Crystal, Space group, Case, Functional, Remark, Result
Sc₅SiS₅, C2/m, "(001) slab, half a plane of S termination above ScS", r²SCAN, -, workfunction 4.3 eV
Nb₂MnRh₃, Cmmm, -, r²SCAN, -, Mn NQCC (absolute value) 8.15 MHz; highest Mn NQR frequency 2.31 MHz
Pt₂CuZn₈, Immm, -, r²SCAN, -, density of states at the Fermi energy 0.25 per eV per atom
CuPt, R-3m, -, r²SCAN, -, min. optical phonon freq. at Γ (imag. as negative) 48.98 cm-1
K₂HfCl₂Br₄, C2/m, -, r²SCAN, without LO-TO splitting, highest Γ-point phonon frequency 295 cm-1
BaSrRhH₅, Imm2, +1.2% [100] uniaxial strain, HSE, "doubtful: the k-points may have missed a band edge, or a crossing of bands", computed E_gap 1.0 eV
ScPd₂Al, P4/mmm, -, r²SCAN, -, width of the photon-energy range with hyperbolic dispersion 0.00 eV; average interband dielectric loss factor ε″ over the 800–2500 nm band 22
W₃Ge₅As, C2, cell parameters taken from Ta₃Ge₅As, r²SCAN+SOC, -, computed E_gap 0.0 eV